## GaS monolayer on a VTe₂ electrode
r2SCAN+rVV10 with HSE06 band edges results
remark: this method failed a lab check: a barrier's change between two contacts, against spectra
n-SBH: 1.21 eV
p-SBH: 2.064 eV

## Pm-3m CuAu3(100) on P212121 BaSiO3(001)
r2SCAN+rVV10 with HSE06 band edges results
remark: this method failed a lab check: a barrier's change between two metals on one substrate
n-SBH: 3.14 eV
p-SBH: 3.32 eV

## Sb(0001) on La-ended La2SiO5(010) (X1 oxyorthosilicate structure)
r2SCAN+rVV10 with HSE06 band edges results
n-SBH: 2.96 eV

## tetragonal Zr₃Si(110)/cubic AlP(110)
r2SCAN+rVV10 with HSE06 band edges results
remark: this method failed a lab check: a barrier's change between two metals on one substrate
n-SBH: 0.65 eV
p-SBH: 1.62 eV

## I4/mcm CoSn2(110) on Fm-3m K2Pt(111)
r2SCAN+rVV10 with HSE06 band edges results
remark: this method failed a lab check: a barrier's change between two metals on one substrate
n-SBH: 0.585 eV
p-SBH: 1.24 eV

## orthorhombic LaRh(001)/orthorhombic perovskite GdGaO₃(001)
r2SCAN+rVV10 with HSE06 band edges results
remark: this method failed a lab check: a barrier's change between two metals on one substrate; 4f levels left out
n-SBH: 2.18 eV
p-SBH: 3.64 eV

## cubic MgAu(110)/rhombohedral AlF₃(011̄2)
r2SCAN+rVV10 with HSE06 band edges results
remark: this method failed a lab check: a barrier's change between two metals on one substrate
n-SBH: 2.95 eV
p-SBH: 7.80 eV

## Ti(0001) on SrO(001) (rock salt structure)
r2SCAN+rVV10 with HSE06 band edges results
n-SBH: 0.56 eV

## CsCl-type YAg(100)/tetragonal BaSrTi₂O₆(110) [perovskite (100)]
r2SCAN+rVV10 with HSE06 band edges results
remark: this method failed a lab check: a barrier's change between two metals on one substrate
n-SBH: 0.0342 eV
p-SBH: 3.27 eV

## InBi on ZnO(0001)
r2SCAN with HSE06 band edges results
remark: this method failed its lab check
n-SBH: -0.26 eV
p-SBH: 2.76 eV

## NiAs₂/c-BN(110)
r2SCAN with HSE06 band edges results
remark: this method failed its lab check
n-SBH: 3.41 eV
p-SBH: 2.37 eV

## Fm-3m VN(100) on C2/c Ta2O5(100)
r2SCAN+rVV10 with HSE06 band edges results
remark: this method failed a lab check: a barrier's change between two metals on one substrate
n-SBH: 0.432 eV
p-SBH: 4.25 eV

## Rh(111) on a LaOBr(001) substrate
r2SCAN+rVV10 with HSE06 band edges results
n-SBH: 1.71 eV

## Sn on CdS(0001)
r2SCAN with HSE06 band edges results
remark: this method failed a lab check: a barrier's change between two contacts on one III–V crystal; this method failed a lab check: a barrier's change between two nitrides or other such compounds on Si or Ge
n-SBH: 0.16 eV
p-SBH: 2.00 eV

## Sc3CoC4 on 3C-SiC(001)
r2SCAN with HSE06 band edges results
remark: this method failed its lab check
n-SBH: 0.39 eV
p-SBH: 1.83 eV

## Ta₀.₇Si₀.₃O₂.₃₅/MoS₂ monolayer interface
r2SCAN with hybrid band edges results
remark: a learned potential made the glass; this method failed its lab check
conduction-edge offset (barrier for electrons): 1.301 eV
valence-edge offset (barrier for holes): 2.797 eV